First-principles data

r2SCAN+rVV10 predicts that the I4$_1$md NbP (001)/Fm$\bar{3}$m ThSe (100) interface has a minimum atom–atom distance between film and substrate of 2.57 Å.